First-principles data

[DFT (r2SCAN)] Lu2WO6 (C2/c): average net Bader charge per Lu atom = 2.26 e, average net Bader charge per W atom = 3.07 e, average net Bader charge per O atom = -1.26 e
[r2SCAN with HSE06 band edges] lanthanum oxyorthosilicate (C2/c), oxygen vacancy (V_O), site 4e at 0 0.25 0.25 (remark: further charges may be stable): FWHM at 300 K of the luminescence from hole capture by a centre of charge +1 = 0.63 eV
[DFT (r2SCAN)] Ag2 Sc1 Si2 (I4/mmm): bulk elastic modulus = 110 GPa
[r2SCAN+rVV10] cubic potassium hexachlorostannate(IV) (Fm-3m): formation energy per atom = -1.79 eV/atom [observed: formation enthalpy -1518 kJ/mol (single crystal, 298 K)]
[hybrid DFT (HSE06)] ZnAl2S4 (Fd-3m), Fe on Zn's site: E(1+/0) - E_VBM = 0.79 eV, E_CBM - E(1+/0) = 2.64 eV, E(0/1−) - E_VBM = 3.01 eV, E_CBM - E(0/1−) = 0.42 eV
[r2SCAN+rVV10] C3H4ON2S (P-1): elastic constant C44 = 18.3 GPa, elastic constant C55 = 15.5 GPa, elastic constant C66 = 7.9 GPa, elastic constant C14 = -2.5 GPa, elastic constant C15 = 6.4 GPa, elastic constant C16 = 0.7 GPa
[DFT (r2SCAN)] Ga1 Mo2 Ru3 (P4/mmm): R(450 nm) = 60 %, R(550 nm) = 63 %, R(633 nm) = 64 %, R(650 nm) = 63 %
[hybrid DFT (HSE06)] barium metasilicate (P212121), silicon vacancy (V_Si): E(2+/1+) - E_VBM = 1.11 eV, E_CBM - E(2+/1+) = 5.28 eV, E(1+/0) - E_VBM = 1.99 eV, E_CBM - E(1+/0) = 4.40 eV, E(0/1−) - E_VBM = 2.08 eV, E_CBM - E(0/1−) = 4.31 eV
[r2SCAN+rVV10] CaPb2O2Cl2 (C2/m), sheet, 2 layers: energy of cleavage = 0.34 J/m^2
[r2SCAN+rVV10] Cl7 O4 P2 V1 (P-1): V_zz at the V nucleus = -3.40 ×10²¹ V/m², quadrupole asymmetry parameter for vanadium = 0.20, magnitude of C_Q(V) = 4.28 MHz, highest nuclear quadrupole resonance frequency of vanadium = 0.914 MHz
[r2SCAN+rVV10 with HSE06 band edges] F1 Rh1 S1 (P3m1), oxygen substitutional on fluorine (O_F): 0–0 transition energy for electron capture starting from charge state 0 = 1.18 eV, Franck–Condon shift for electron capture at charge 0 = 0.23 eV, average vibrational quantum for electron capture by a centre of charge 0 = 50 meV, lower-bound estimate of the Huang–Rhys parameter S for electron trapping in charge state 0 = 4.6, classical activation energy for non-radiative electron capture by a centre of charge 0 = 0.99 eV, luminescence band maximum for radiative capture of an electron by the defect with charge 0 = 0.96 eV
[DFT (r2SCAN)] Ni1 O3 P1 Sc1 Sr2 (P4/nmm): V_zz at the Ni nucleus = 0.95 ×10²¹ V/m², quadrupole asymmetry parameter for nickel = 0.00, magnitude of C_Q(Ni) = 3.73 MHz, highest nuclear quadrupole resonance frequency of nickel = 1.86 MHz, V_zz at the Sc nucleus = 6.42 ×10²¹ V/m², quadrupole asymmetry parameter for scandium = 0.00